Simulation summary

Ni8PtSi4B2 (I-42m) by r²SCAN => E_above_hull 0.0 meV/atom, cohesive energy 5.43 eV atom⁻¹, Fermi-level density of states 0.34 per eV per atom, bare Sommerfeld coefficient 11.9 mJ/(mol K²), calculated density 8.42 g/cm^3, formation energy with SOC -0.493 eV atom⁻¹
Ta2CrAl3 (R-3m) by r²SCAN => E_above_hull 28 meV/atom, cohesive energy 5.30 eV atom⁻¹, Fermi-level density of states 0.50 per eV per atom, bare Sommerfeld coefficient 7.02 mJ/(mol K²), calculated density 8.87 g/cm^3, formation energy with SOC -0.271 eV atom⁻¹
Y2NiIr4Si3 (P-4m2) by r²SCAN => E_above_hull 32 meV/atom, cohesive energy 6.55 eV atom⁻¹, Fermi-level density of states 0.47 per eV per atom, bare Sommerfeld coefficient 11.2 mJ/(mol K²), calculated density 11.01 g/cm^3, formation energy with SOC -0.999 eV atom⁻¹
Y3CoSi3 (C2/m) by r²SCAN => E_above_hull 11 meV/atom, cohesive energy 5.25 eV atom⁻¹, Fermi-level density of states 0.51 per eV per atom, bare Sommerfeld coefficient 8.47 mJ/(mol K²), calculated density 4.93 g/cm^3
Sr2In3Ge2 (C2/m) by r²SCAN => E_above_hull 88 meV/atom, cohesive energy 3.10 eV atom⁻¹, Fermi-level density of states 0.43 per eV per atom, bare Sommerfeld coefficient 7.00 mJ/(mol K²), calculated density 5.85 g/cm^3
La4SbAsS2 (P2/m) by r2SCAN+rVV10 => E_above_hull 34 meV/atom, cohesive energy 5.67 eV atom⁻¹, Fermi-level density of states 0.40 per eV per atom, bare Sommerfeld coefficient 7.44 mJ/(mol K²), calculated density 5.92 g/cm^3, formation energy with SOC -2.054 eV atom⁻¹
SrCaZn3 (Cmcm) by r²SCAN => E_above_hull 25 meV/atom, cohesive energy 1.90 eV atom⁻¹, Fermi-level density of states 0.73 per eV per atom, bare Sommerfeld coefficient 8.60 mJ/(mol K²), calculated density 4.22 g/cm^3
Ba4In2P (I4/mmm) by r²SCAN => E_above_hull 95 meV/atom, cohesive energy 3.02 eV atom⁻¹, Fermi-level density of states 0.58 per eV per atom, bare Sommerfeld coefficient 9.66 mJ/(mol K²), calculated density 5.01 g/cm^3
Zr5Pd3 (Pmmm) by r²SCAN => E_above_hull 33 meV/atom, cohesive energy 5.60 eV atom⁻¹, Fermi-level density of states 0.77 per eV per atom, bare Sommerfeld coefficient 14.56 mJ/(mol K²), calculated density 8.16 g/cm^3
Mn13Fe2 (P-1) by r²SCAN => E_above_hull 40 meV/atom, cohesive energy 3.38 eV atom⁻¹, Fermi-level density of states 0.56 per eV per atom, bare Sommerfeld coefficient 19.8 mJ/(mol K²), calculated density 6.48 g/cm^3
V12Si3As (Pmmm) by r²SCAN => E_above_hull 1 meV/atom, cohesive energy 5.08 eV atom⁻¹, Fermi-level density of states 1.20 per eV per atom, bare Sommerfeld coefficient 45.3 mJ/(mol K²), calculated density 6.22 g/cm^3
Zr3Co3Si (C2/m) by r²SCAN => E_above_hull 125 meV/atom, cohesive energy 5.54 eV atom⁻¹, Fermi-level density of states 0.60 per eV per atom, bare Sommerfeld coefficient 9.94 mJ/(mol K²), calculated density 7.13 g/cm^3
LaCo2GaN (Cmcm) by r²SCAN => E_above_hull 137 meV/atom, cohesive energy 4.77 eV atom⁻¹, Fermi-level density of states 0.42 per eV per atom, bare Sommerfeld coefficient 4.90 mJ/(mol K²), calculated density 7.57 g/cm^3
BaAgIn3 (I4mm) by r²SCAN => E_above_hull 0.0 meV/atom, cohesive energy 2.89 eV atom⁻¹, Fermi-level density of states 0.40 per eV per atom, bare Sommerfeld coefficient 4.70 mJ/(mol K²), calculated density 6.93 g/cm^3
Hf2Ni2Ir (P4/mbm) by r²SCAN => E_above_hull 87 meV/atom, cohesive energy 6.47 eV atom⁻¹, Fermi-level density of states 0.86 per eV per atom, bare Sommerfeld coefficient 10.15 mJ/(mol K²), calculated density 14.64 g/cm^3, formation energy with SOC -0.646 eV atom⁻¹
YZr (Pbcm) by r²SCAN => E_above_hull 64 meV/atom, cohesive energy 4.84 eV atom⁻¹, Fermi-level density of states 0.89 per eV per atom, bare Sommerfeld coefficient 4.20 mJ/(mol K²), calculated density 5.25 g/cm^3
NbMnNi14 (P4/mmm) by r²SCAN => E_above_hull 45 meV/atom, cohesive energy 4.75 eV atom⁻¹, Fermi-level density of states 1.11 per eV per atom, bare Sommerfeld coefficient 41.8 mJ/(mol K²), calculated density 9.06 g/cm^3
RuCu5Zn6 (Immm) by r²SCAN => E_above_hull 33 meV/atom, cohesive energy 2.97 eV atom⁻¹, Fermi-level density of states 0.32 per eV per atom, bare Sommerfeld coefficient 9.1 mJ/(mol K²), calculated density 8.87 g/cm^3
Yb2IrIn8 (P4/mmm) by r²SCAN => E_above_hull 1 meV/atom, cohesive energy 3.23 eV atom⁻¹, Fermi-level density of states 0.37 per eV per atom, bare Sommerfeld coefficient 9.7 mJ/(mol K²), calculated density 9.39 g/cm^3, formation energy with SOC -0.472 eV atom⁻¹
Nd2Co2Al (Immm) by r²SCAN => E_above_hull 76 meV/atom, Fermi-level density of states 0.56 per eV per atom, bare Sommerfeld coefficient 6.65 mJ/(mol K²), calculated density 7.01 g/cm^3, total magnetization excluding 4f moments 2.35 μB per formula unit
RuIrTe4 (P21/c) by r²SCAN => E_above_hull 50 meV/atom, cohesive energy 4.07 eV atom⁻¹, Fermi-level density of states 0.65 per eV per atom, bare Sommerfeld coefficient 9.18 mJ/(mol K²), calculated density 9.89 g/cm^3, formation energy with SOC -0.304 eV atom⁻¹
CaNi6Zn6 (Immm) by r²SCAN => E_above_hull 39 meV/atom, cohesive energy 3.21 eV atom⁻¹, Fermi-level density of states 0.51 per eV per atom, bare Sommerfeld coefficient 15.6 mJ/(mol K²), calculated density 7.60 g/cm^3
Sn3As2Se6 (P-3) by r2SCAN+rVV10 => E_above_hull 128 meV/atom, cohesive energy 3.21 eV atom⁻¹, Fermi-level density of states 0.015 per eV per atom, bare Sommerfeld coefficient 0.3 mJ/(mol K²), calculated density 5.32 g/cm^3, formation energy with SOC -0.228 eV atom⁻¹
Ca3Th2UN6 (C2/m) by r²SCAN => E_above_hull 37 meV/atom, cohesive energy 5.95 eV atom⁻¹, Fermi-level density of states 0.33 per eV per atom, bare Sommerfeld coefficient 9.4 mJ/(mol K²), calculated density 7.79 g/cm^3, formation energy with SOC -1.605 eV atom⁻¹